Calculated properties

1. MgAl7 (space group P-6m2): PBE+D3 unit-cell volume (Z = 1) 133.7 Å³
2. tetragonal In3C2 (space group P4/mmm, No. 123): r2SCAN unit-cell volume (5 atoms) 120.8 Å³, volume per atom 24.15 Å³
3. monoclinic Sc5HfTi2N8 (space group C2/m, No. 12): r2SCAN unit-cell volume 347.5 Å³, number of formula units Z 2
4. trigonal SrGaSiH (space group P3m1, No. 156): PW91 unit-cell volume 76.89 Å³, number of formula units Z 1, volume per atom 19.22 Å³
5. monoclinic Ag2In2Se3S (space group Pm, No. 6): r2SCAN unit-cell volume (8 atoms) 220.0 Å³
6. LuMn2 (space group Cmcm): r2SCAN unit-cell volume 453.4 Å³, number of atoms in the cell 24
7. CsCl-type ScIr: PET-OMAD-S (machine-learned potential) unit-cell volume 32.41 Å³, number of formula units Z 1
8. WV2 (space group Fd-3m): mBEEF unit-cell volume 333.4 Å³, number of formula units Z 8, volume per atom 13.89 Å³
9. tetragonal LiFe4B4 (space group P4_2/n, No. 86): r2SCAN unit-cell volume (Z = 2) 179.5 Å³
10. trigonal CaTiO2S (space group P3m1, No. 156): MACE-MPA-0 (machine-learned potential) unit-cell volume (5 atoms) 70.84 Å³
11. Li3LaBi2 (space group P-3m1): r2SCAN+rVV10 unit-cell volume 145.4 Å³, number of formula units Z 1
12. ZrS2 (space group Fm-3m): PBEsol unit-cell volume 236.7 Å³, number of atoms in the cell 12
13. triclinic InSe3 (space group P1, No. 1): r2SCAN+rVV10 unit-cell volume 231.2 Å³, number of atoms in the cell 8
14. monoclinic Al3AsSe3 (space group Cm, No. 8): r2SCAN+rVV10 unit-cell volume (Z = 2) 338.4 Å³
15. CaAlSiN3 (space group Cc): rVV10 unit-cell volume 287.8 Å³, number of formula units Z 4, volume per atom 11.99 Å³
16. orthorhombic SrSn4 (space group Cmcm, No. 63): PET-MAD-S 1.6 (machine-learned potential) unit-cell volume 580.7 Å³, number of formula units Z 4
17. trigonal HgZnTi5N4 (space group P3m1, No. 156): r2SCAN unit-cell volume (11 atoms) 128.6 Å³, volume per atom 11.69 Å³
18. hexagonal WH (space group P6_3/mmc, No. 194): PBEsol unit-cell volume (Z = 2) 34.88 Å³
19. monoclinic AgSCN (space group C2/c, No. 15): r2SCAN unit-cell volume (Z = 8) 572.2 Å³, volume per atom 17.88 Å³
20. monoclinic MnAsO2At (space group P2_1/m, No. 11): r2SCAN unit-cell volume 188.0 Å³, number of atoms in the cell 10, volume per atom 18.80 Å³
21. rhombohedral Ba2LaBiO6 (space group R-3, No. 148): PBEsol unit-cell volume (hexagonal axes, Z = 3) 502.8 Å³
22. Ru2CB (space group R-3m): LDA unit-cell volume (hexagonal axes, Z = 3) 116.7 Å³
23. trigonal Pb2SrS3 (space group P-3m1, No. 164): MACE-MPA-0 (machine-learned potential) unit-cell volume (6 atoms) 164.9 Å³
24. WPtS4 (space group P2/m): r2SCAN+rVV10 unit-cell volume 114.7 Å³, number of atoms in the cell 6, volume per atom 19.12 Å³
25. Nb2Cu5Al (space group Pmmm): PET-OMat-S (machine-learned potential) unit-cell volume 113.6 Å³, number of atoms in the cell 8, volume per atom 14.21 Å³
26. tetragonal Zr3Nb2Sn2As (space group P4/mmm, No. 123): r2SCAN unit-cell volume 169.5 Å³, number of atoms in the cell 8, volume per atom 21.19 Å³
27. Ta3Ni2Si (space group Fd-3m): r2SCAN unit-cell volume 1374 Å³, number of atoms in the cell 96
28. monoclinic BaTiS3 (space group C2/m, No. 12): r2SCAN+SOC unit-cell volume (20 atoms) 468.1 Å³, volume per atom 23.41 Å³
29. rhombohedral MgAl2S4 (space group R-3m, No. 166): r2SCAN+D3(BJ) unit-cell volume (hexagonal axes, Z = 3) 426.5 Å³
30. VP2O7 (space group C2/c): r2SCAN unit-cell volume (40 atoms) 483.6 Å³
31. monoclinic RbBeInCl4 (space group P2_1/m, No. 11): r2SCAN+rVV10 unit-cell volume (14 atoms) 376.2 Å³
32. tetragonal TiO2 (space group P4_2/nmc, No. 137): PBE unit-cell volume (6 atoms) 61.22 Å³